Simulation summary

## ZrNbTa2SiGe (Imm2)
DFT-PBEsol results
D(E) averaged from about 0.4 eV below to about 0.4 eV above EF: 0.464 states/eV per atom
alloy formation enthalpy from the P4mm parent compounds ZrNbTa2Ge2 and ZrNbTa2Si2: 0.658 meV per atom

## AlP2O6F (C2/c)
DFT-r2SCAN results
atomic volume: 12.4 Å³/atom